Computed values

compound & symmetry & system & theory & remark & result \\
\hline
tetragonal Fe$_5$ZnGa$_2$ & I4/mmm & - & r2SCAN & - & density of states at the Fermi energy 0.43 per eV per atom \\
CaRh2GaSn & P4/nmm & 119Sn Mössbauer spectrum & r2SCAN & - & Sn Mössbauer shift δ (w.r.t. CaSnO$_3$ or SnO$_2$) 1.65 mm/s; QS(Sn) 0.53 mm/s; zz component of the Sn electric-field-gradient tensor in its principal axis system -6.44 ×10²¹ V/m²; EFG asymmetry parameter η at the Sn site 0.00 \\
tetragonal CuAl$_3$P$_2$Se$_2$ & P-4m2 & S$_\text{P}$ center, 1 in 8 & WC & doubtful: it includes the strain energy of another functional's geometry & ΔE$_{sub}$ 0.2 eV \\
AlP/AlGaP (Al fraction 0.1875) heterojunction, strained to GaP (001) & - & - & HSE06+SOC & - & conduction band step from the first layer to the second layer 0.515 eV; valence band step from the second layer to the first layer -0.487 eV; calculated energy gap of the first layer 2.204 eV; calculated energy gap of the second layer 2.233 eV \\
tetragonal BaAgSi$_3$ & I4mm & - & r2SCAN & - & shear elastic modulus 43.8 GPa; modulus of elasticity in tension 109 GPa; Poisson's ratio 0.24; ρ 5.20 g/cm3; incompressibility K 70.6 GPa; universal anisotropy index A^U 0.31 \\
cubic MgCoNiSn & F-43m & - & r2SCAN & - & site-projected magnetic moment of Mg -0.03 μ_B; site-projected magnetic moment of Co 1.38 μ_B; site-projected magnetic moment of Ni 0.28 μ_B \\
monoclinic MgGaAs & C2 & - & r2SCAN & - & mean Bader charge on magnesium atoms 1.61 e; mean Bader charge on gallium atoms 0.19 e; mean Bader charge on arsenic atoms -1.80 e \\
monoclinic CoAg$_3$Au$_2$Sn$_8$ & Pm & - & r2SCAN & - & formation energy per atom 0.0 eV/atom \\
P4/mmm MnPt(110) on P4/mbm Nb3Si2(100) & - & - & r2SCAN+rVV10 & - & work per unit area to separate the interface into two free surfaces 3.67 J/m2; shortest interatomic distance across the interface 2.37 Å; Φ(film) − Φ(substrate) 0.26 eV \\
hexagonal Ni$_2$TiSi & P6$_3$/mmc & - & HSE06 & - & calculated bandgap 0.0 eV \\
orthorhombic K$_2$CaI$_2$Br$_2$ & Immm & - & r2SCAN+rVV10 & - & hole effective mass along the a axis 0.44 m0; hole effective mass along [001] 4.6 m0; m$_h$* along b 5.1 m0 \\
tetragonal VMnRh$_4$Ga$_2$ & P4/mmm & - & r2SCAN & - & bare intraband plasma frequency ħω_p 2.32 eV; lowest bare plasma energy over all polarisations 2.17 eV; first (lowest) plasmon energy 14.80 eV; total solar absorptance of an opaque surface 46 %; daylight transmittance of a 10 nm film 19 %; width of the hyperbolic region 0.00 eV \\
tetragonal chalcocite (cuprous sulfide) & - & Er dopant on a Cu site, at the chemical potential limit most favorable to the defect & r2SCAN with HSE06 band edges & further charges may be stable & formation energy at the VBM for charge state +2 1.04 eV; formation energy at the VBM for charge state +1 2.60 eV; formation energy at the VBM for charge state 0 3.98 eV \\
tetragonal Cs$_2$SnIBr$_5$ & I4mm & - & r2SCAN+rVV10 & - & first-neighbor distance r(Sn–Br) 2.62 Å; first-neighbor distance r(Sn–I) 2.83 Å; first-neighbor distance r(Cs–Br) 3.86 Å \\
RbTl2CuO2 & Pnnm & - & r2SCAN+rVV10 & - & first-neighbor distance r(Cu–O) 1.79 Å; first-neighbor distance r(Tl–O) 2.36 Å; first-neighbor distance r(Rb–O) 2.84 Å \\
monoclinic CsSb$_2$ & C2/m & - & HSE06 & - & calculated minimum direct energy gap 1.26 eV; calculated band gap with SOC 1.07 eV; calculated direct gap E$_g$,dir with spin-orbit coupling included 1.21 eV \\
cubic YMg$_7$ & Fm-3m & - & r2SCAN & - & color coordinate L* 85; color coordinate a* 2; b* value -1; CIELAB chroma C* 3 \\
InGaSb$_2$(100) [zincblende (110)] with a Zr(10-11) overlayer & - & - & r2SCAN+rVV10 with HSE06 band edges & this method failed a lab check: a barrier's change between two metals on one substrate & n-type Schottky barrier height -0.09 eV; p-type Schottky barrier height 0.21 eV \\
tetragonal TiSnO$_4$ & I4$_1$md & N$_\text{O}$ center, site 8b at 0 0.2 0.24, in the growth that favours it most & r2SCAN with HSE06 band edges & - & formation energy at the VBM for charge state 0 3.00 eV; formation energy at the VBM for charge state -1 4.61 eV \\
monoclinic Ag$_2$CdSiTeSe$_3$ & Cm & - & r2SCAN+rVV10 & - & shear elastic modulus 13 GPa; modulus of elasticity in tension 37 GPa \\
orthorhombic Ca$_2$Ni$_2$Ga & Immm & - & r2SCAN & - & optical absorption per unit volume of a small spherical particle in water between 400 and 700 nm 22 μm²/μm³; optical absorption per unit volume of a small spherical particle in water between 700 and 1350 nm 6.5 μm²/μm³ \\
tetragonal LaYPd$_6$ & P4/mmm & - & r2SCAN & - & shear elastic modulus 52.4 GPa; modulus of elasticity in tension 138 GPa; Poisson's ratio 0.32; ρ 10.1 g/cm3; incompressibility K 127 GPa; universal anisotropy index A^U 0.10 \\
monoclinic Ru$_2$Rh$_3$Pt$_4$ & C2/m & - & r2SCAN & - & color coordinate L* 91; color coordinate a* -1; b* value 2; CIELAB chroma C* 2 \\
orthorhombic Sr$_3$Cu$_2$Ge$_3$ & Cmcm & - & r2SCAN & - & imaginary part of the dielectric constant due to interband transitions at 3 eV 9.1; imaginary part of the dielectric constant due to interband transitions at 5 eV 5.8 \\
BeZnTeSe & Cc & - & PET-MAD-S 1.6 (machine-learned potential) & - & transverse wave speed c$_T$ in a polycrystalline solid 2.635 km s⁻¹; Debye temperature from elastic wave velocities 308.4 K \\
cubic Cs$_2$LiSb & F-43m & - & GW (G₀W₀@HSE06) & - & calculated smallest direct gap 1.889 eV \\
SrCa2LaS4 & P2/m & - & r2SCAN & - & daylight transmittance of a 10 nm film 93 %; width of the hyperbolic region 0.00 eV; avg. Im ε$_{inter}$ for λ from 800 to 2500 nm 0.63 \\
orthorhombic Mg$_2$Ni$_7$P$_4$ & Pmn2$_1$ & - & r2SCAN & - & maximum ρλ over the transport axes 34.3 ×10⁻¹⁶ Ω m² \\
rhombohedral Lu$_2$Ru$_3$Pt & R-3m & on the lattice of La2Ru3Pt & PBEsol & - & minimum optical phonon frequency ω$_{min}$ at the Γ point (imaginary modes negative) 38.98 cm⁻¹ \\
Ni2Ir & C2/m & - & r2SCAN+SOC & - & magnetocrystalline anisotropy constant 5.37 MJ/m³; E$_{MCA}$ 0.40 meV per magnetic atom; magnetic hardness parameter κ 3.78; upper limit of the energy product 94 kJ/m³; spin part of the magnetisation 0.69 T \\
monoclinic Y$_2$PdAg$_6$ & C2/m & - & r2SCAN & - & imaginary part of the dielectric constant due to interband transitions at 0.5 eV 56; imaginary part of the dielectric constant due to interband transitions at 0.75 eV 33; imaginary part of the dielectric constant due to interband transitions at 1 eV 29; imaginary part of the dielectric constant due to interband transitions at 1.25 eV 24; imaginary part of the dielectric constant due to interband transitions at 1.5 eV 21; imaginary part of the dielectric constant due to interband transitions at 2 eV 12 \\
hexagonal Sm$_3$BeCrS$_7$ & P6$_3$ & - & r2SCAN shifted to the HSE06 gap & 4f levels left out & calculated absorption onset energy minus bandgap 0.05 eV; absorption threshold for vertical transitions at α = 10 μm⁻¹ 2.97 eV; linear absorption coefficient (direct transitions, 589 nm) 0.00 per μm; photovoltaic efficiency limit of a 0.5 μm film from direct optical transitions 18.8 % \\